We ran HSEsol on La2ScTiO6 [P21/c] and found that its magnetic moment per formula unit is 1.0 μB. When PuAsSe [P4/nmm] is calculated with hybrid DFT (HSE06), the magnetic moment per formula unit is 0.00 μB. We ran DFT (r2SCAN) on NbVP [Pnma] and found that its magnetic moment is 0.00 μB/formula unit. We ran DFT (r2SCAN) on In2Ni15La2 [R-3m, no. 166] and found that its magnetic moment is 6.05 μB/formula unit. We ran DFT (r2SCAN) on V6PbS8 [P1, no. 1] and found that its magnetic moment is 0.00 μB/formula unit. When Mn5Si [Cmmm, no. 65] is calculated with DFT-PBEsol, the magnetic moment is 3.05 μB per formula unit. When K2ZnGeO4 [I-4] is calculated with DFT (r2SCAN), the net magnetic moment is 0.00 μB/formula unit. We ran DFT (r2SCAN) on NaKO [P4/nmm, no. 129] and found that its net magnetic moment is 0.00 μB/formula unit. We ran rVV10 on half-Heusler BiPdGd (remark: in its own antiferromagnetic order) and found that its total magnetic moment is 0.00 μB/formula unit. We ran DFT-PBEsol on Nb2Mo4Co7 [R3m] (remark: another spin order may be lower) and found that its net magnetic moment per f.u. is 0.88 μB. We ran DFT (r2SCAN) on Bi2MgO6 [P321] and found that its total magnetic moment is 0.00 μB per formula unit. When PuAg3Br7 [Cm, no. 8] is calculated with r2SCAN+U, the magnetic moment per formula unit is 0.00 μB.